Calculated properties

1. LaHO (P4/nmm), holes: r2SCAN with spin–orbit coupling maximum PF/τ at 600 K 7.5 ×10¹⁰ W/(m K² s)
2. Al₇BN₈ (Cm), holes: r2SCAN with spin–orbit coupling peak τ-scaled power factor σS²/τ at room temperature under the constraint abs(S) ≥ 100 μV K⁻¹ 7.8 ×10¹⁰ W/(m K² s)
3. LaScO2S (P4mm), holes: r2SCAN with spin–orbit coupling maximum PF/τ at room temperature 8.7 ×10¹⁰ W/(m K² s), maximum PF/τ at 600 K 25 ×10¹⁰ W/(m K² s), maximum PF/τ at 900 K 40 ×10¹⁰ W/(m K² s)
4. MgHgTe₂ (R3m), holes: HSE06 with spin–orbit coupling peak τ-scaled power factor σS²/τ at room temperature under the constraint abs(S) ≥ 100 μV K⁻¹ 4.8 ×10¹⁰ W/(m K² s)
5. CaSc₂Se₄ (P2/m), holes: r2SCAN with spin–orbit coupling (remark: The undoped crystal's own electrons and holes change the coefficient by 10 μV/K or more up to 10¹⁸ per cm³ at 900 K, and the second set's often at heavier doping and lower temperature too. Those values hang on the gap, and on giving electrons and holes the same relaxation time. r2SCAN usually makes a gap too narrow. HSE06 gives these bands a gap of 1.42 eV) maximum PF/τ at room temperature 4.2 ×10¹⁰ W/(m K² s), maximum PF/τ at 600 K 13 ×10¹⁰ W/(m K² s), maximum PF/τ at 900 K 25 ×10¹⁰ W/(m K² s)
6. Tb₂SnS₅ (Pbam), electron transport: r2SCAN with spin–orbit coupling (remark: The undoped crystal's own electrons and holes change the coefficient by 10 μV/K or more up to 10¹⁸ per cm³ at 600 K and up to 10¹⁹ at 900 K, and the second set's often at heavier doping and lower temperature too. Those values hang on the gap, and on giving electrons and holes the same relaxation time. r2SCAN usually makes a gap too narrow. In the DFT code and without spin-orbit coupling, HSE06 gives these bands a gap of 0.93 eV) peak τ-scaled power factor σS²/τ at room temperature under the constraint abs(S) ≥ 100 μV K⁻¹ 2.2 ×10¹⁰ W/(m K² s), peak τ-scaled power factor σS²/τ at 600 K under the constraint abs(S) ≥ 100 μV K⁻¹ 10 ×10¹⁰ W/(m K² s)
7. Li₈CeO₆ (R3̄), holes: HSE06 with spin–orbit coupling maximum PF/τ at room temperature 22 ×10¹⁰ W/(m K² s), maximum PF/τ at 600 K 24 ×10¹⁰ W/(m K² s), maximum PF/τ at 900 K 22 ×10¹⁰ W/(m K² s)
8. arsenopyrite-type FeAsSe, electron transport: r2SCAN with spin–orbit coupling (remark: The undoped crystal's own electrons and holes change the coefficient by 10 μV/K or more up to 10¹⁹ per cm³ at 600 K and up to 10²⁰ at 900 K, and the second set's often at heavier doping and lower temperature too. Those values hang on the gap, and on giving electrons and holes the same relaxation time. r2SCAN usually makes a gap too narrow) maximum PF/τ at room temperature 11 ×10¹⁰ W/(m K² s), maximum PF/τ at 600 K 31 ×10¹⁰ W/(m K² s), maximum PF/τ at 900 K 44 ×10¹⁰ W/(m K² s)
9. La2Cu2O2TeSe (P4mm), holes: r2SCAN with spin–orbit coupling peak τ-scaled power factor σS²/τ at room temperature under the constraint abs(S) ≥ 100 μV K⁻¹ 4.6 ×10¹⁰ W/(m K² s), peak τ-scaled power factor σS²/τ at 600 K under the constraint abs(S) ≥ 100 μV K⁻¹ 16 ×10¹⁰ W/(m K² s)
10. TiGeO₄ (P2₁/c), electron transport: HSE06 with spin–orbit coupling peak τ-scaled power factor σS²/τ at room temperature under the constraint abs(S) ≥ 100 μV K⁻¹ 5.3 ×10¹⁰ W/(m K² s)
11. MgZnSeS (P3m1), holes: r2SCAN with spin–orbit coupling peak τ-scaled power factor σS²/τ at room temperature under the constraint abs(S) ≥ 100 μV K⁻¹ 5.3 ×10¹⁰ W/(m K² s), peak τ-scaled power factor σS²/τ at 600 K under the constraint abs(S) ≥ 100 μV K⁻¹ 18 ×10¹⁰ W/(m K² s)
12. Ag₂ZnSiO₄ (Pc), holes: r2SCAN with spin–orbit coupling (remark: The undoped crystal's own electrons and holes change the coefficient by 10 μV/K or more up to 10¹⁹ per cm³ at 900 K, and the second set's often at heavier doping and lower temperature too. Those values, of which some even have their sign reversed, hang on the gap, and on giving electrons and holes the same relaxation time. r2SCAN usually makes a gap too narrow. HSE06 gives these bands a gap of 2.18 eV; The holes are so heavy that they may hop rather than move in bands, which the calculation assumes) maximum PF/τ at room temperature 14 ×10¹⁰ W/(m K² s), maximum PF/τ at 600 K 17 ×10¹⁰ W/(m K² s), maximum PF/τ at 900 K 16 ×10¹⁰ W/(m K² s)